Calculated properties

crystal	space group	case	theory	remark	result
α-cristobalite silica	-	shear strain of +1.5% between the [001] and [110] directions	Tersoff (force field)	-	strain-induced change in total energy 0.483 meV per atom; shear stress 0.674 GPa
NaMoO3F	P21/m	-	DFT-r2SCAN	-	Bader volume averaged over Na sites 8.4 Å3; Bader volume averaged over Mo sites 9.3 Å3; Bader volume averaged over O sites 16.1 Å3; Bader volume averaged over F sites 14.6 Å3
cubic Li3Sb(100)/trirutile ZnSb2O6(100)	-	-	r²SCAN+rVV10	-	work of interfacial separation 1.94 J/m^2; shortest nearest-neighbour distance across the interface 1.81 Å
SrAg2SiSe3S	P1	-	DFT-r2SCAN	-	powder SHG coefficient 4.50 pm/V; d_max for E(2ω) ∥ E(ω) 7.47 pm/V; Miller's ratio 0.026 pm/V
magnesium aluminum selenide MgAl2Se4	I-4	-	r²SCAN+rVV10	without LO-TO splitting	maximum zone-center phonon frequency (no LO-TO splitting) 380 cm-1
SiTe2	Ibam	-	rev-vdW-DF2	-	cell volume per atom 33.6 Å³/atom
CrSO4·5H2O	P-1	-	r²SCAN+U+rVV10	-	energy above the convex hull 45 meV per atom; mass density 2.19 g/cm3
AgCuGa2Te2Se2	C2	-	r²SCAN with spin–orbit coupling	The undoped crystal's own electrons and holes change the coefficient by 10 μV/K or more up to 10¹⁸ per cm³ at 600 K and up to 10¹⁹ at 900 K, and the second set's often at heavier doping and lower temperature too. Those values, of which some even have their sign reversed, hang on the gap, and on giving electrons and holes the same relaxation time. r2SCAN usually makes a gap too narrow. HSE06 gives these bands a gap of 1.07 eV	largest principal value of the undoped σ/τ tensor at 300 K 5.5e-05 ×10¹⁸ per Ω m s; largest principal value of the undoped σ/τ tensor at 600 K 0.023 ×10¹⁸ per Ω m s; largest principal value of the undoped σ/τ tensor at 900 K 0.22 ×10¹⁸ per Ω m s; undoped electrical conductivity over relaxation time along the second principal axis at 300 K 5.1e-05 ×10¹⁸ per Ω m s; undoped electrical conductivity over relaxation time along the second principal axis at 600 K 0.022 ×10¹⁸ per Ω m s; undoped electrical conductivity over relaxation time along the second principal axis at 900 K 0.21 ×10¹⁸ per Ω m s
Cu4O(AsO4)2	Pnma	-	r²SCAN+U	-	Cu 3d orbital occupancy per atom 9.2; Cu 3d-band center vs. VBM (occupied states) -3.24 eV; As 4s orbital occupancy per atom 0.5; As 4s-band center vs. VBM (occupied states) -9.26 eV; As 4p orbital occupancy per atom 1.2; As 4p-band center vs. VBM (occupied states) -5.30 eV
Cd2Hg2SSe3	P3m1	-	MACE-MPA-0 (machine-learned potential)	-	cell volume per atom 29.6 Å³/atom
YMnSiN	P4/nmm	-	DFT-r2SCAN	-	density of states at the Fermi energy 0.42 per eV per atom
barium arsenide Ba2As	I4/mmm	(101) facet, outermost layer half a plane of Ba, subsurface As	r²SCAN+rVV10	-	E_vac − E_F 2.12 eV